Simulation summary

SrNiPd4Zn4 [P4/m]
functional: r²SCAN
volume of the conventional unit cell: 155.3 Å³
number of formula units Z: 1

Sc8B8N3Cl [P3m1]
functional: r²SCAN
unit cell volume (20 atoms): 224.2 Å³

MnGa2Se4 [I-4]
functional: r²SCAN
volume of the conventional unit cell (Z = 2): 352.5 Å³

GeO [Pmn2_1]
functional: r2SCAN+rVV10
unit-cell volume (Z = 2): 61.30 Å³

MnFePtNi [R3m]
functional: MACE-MPA-0 (machine-learned potential)
remark: not the ground state
cell volume (hexagonal axes, Z = 3): 155.1 Å³

ScAg2Al [Fm-3m]
functional: LDA
unit cell volume: 266.9 Å³
number of atoms in the cell: 16

SnGe2O6 [P4_2/mnm]
functional: r²SCAN
unit cell volume (18 atoms): 183.6 Å³
volume per atom: 10.20 Å³

CdBe3S4 [P3m1]
functional: PET-OMat-S+D3(BJ) (machine-learned potential)
unit-cell volume: 130.8 Å³
number of atoms in the cell: 8

ordered W0.625Mo0.375 [R32]
functional: PBEsol
volume of the unit cell (hexagonal axes): 379.3 Å³
number of atoms in the cell: 24

Cs4RbAuO2Te [P4/mmm]
functional: PBEsol
unit cell volume: 330.8 Å³
number of formula units Z: 1

ordered Sc0.75Ga0.25N [Pm-3m]
functional: r2SCAN+rVV10
cell volume V: 87.36 Å³
number of atoms in the cell: 8

wurtzite HgTe [P63mc]
functional: PBE
unit cell volume: 147.2 Å³
number of formula units Z: 2
volume per atom: 36.79 Å³

Ti3GaC2 [P63/mmc]
functional: r²SCAN
cell volume V (Z = 2): 149.9 Å³
volume per atom: 12.49 Å³

Mn2OsSi [F-43m]
functional: SevenNet-l3i5 (machine-learned potential)
unit-cell volume (16 atoms): 194.5 Å³

TaMoC2 [P-6m2]
functional: LDA
conventional cell volume: 42.30 Å³
number of atoms in the cell: 4

CdZn5Te6 [R3m]
functional: r²SCAN
volume of the conventional unit cell (hexagonal axes, Z = 3): 1067 Å³
volume per atom: 29.63 Å³

C8H16CuIN4S2 [C2/c]
functional: r2SCAN+rVV10
unit cell volume: 1353 Å³
number of formula units Z: 4

perovskite LiEuH3
functional: r2SCAN+rVV10
unit-cell volume (5 atoms): 50.75 Å³

Sr3P4 [Fdd2]
functional: r²SCAN
cell volume V (Z = 8): 1463 Å³

Ba3Si2O7 [C2/m]
functional: HSE06
cell volume (Z = 2): 382.8 Å³

Ru2PdAl2 [Fmm2]
functional: PBEsol
cell volume V (Z = 4): 270.9 Å³

RbNaCdO2 [C2/c]
functional: r2SCAN+D3(BJ)-ATM
unit cell volume (20 atoms): 354.3 Å³

GaAlTe3 [R3c]
functional: PET-OMAD-S (machine-learned potential)
unit cell volume (hexagonal axes): 805.6 Å³
number of formula units Z: 6

ordered GaP0.75Sb0.25 [Amm2]
functional: GFN1-xTB (tight binding)
cell volume: 382.8 Å³
number of atoms in the cell: 16

Hf5C4Bi3 [C2/m]
functional: r²SCAN
volume of the unit cell (24 atoms): 450.2 Å³

GdCoSi2 [Cmcm]
functional: r²SCAN
unit cell volume (Z = 4): 261.4 Å³

ZnNi2IrO6 [R3]
functional: r2SCAN+U
cell volume V (hexagonal axes, 30 atoms): 306.9 Å³

Pt [R-3m]
functional: AM05
volume of the conventional unit cell (hexagonal axes): 135.3 Å³
number of atoms in the cell: 9
volume per atom: 15.04 Å³

CuIn2Se3I [Cm]
functional: r2SCAN+rVV10
unit cell volume: 396.2 Å³
number of atoms in the cell: 14

trigonal Te [P3121]
functional: r2SCAN+D3(BJ)
unit cell volume: 101.5 Å³
number of atoms in the cell: 3

Sc2GaAl3N6 [Cm]
functional: PBEsol
conventional cell volume: 228.8 Å³
number of atoms in the cell: 24
volume per atom: 9.534 Å³

Ga3AsP2 [Cmc21]
functional: PBEsol
cell volume V: 500.9 Å³
number of formula units Z: 4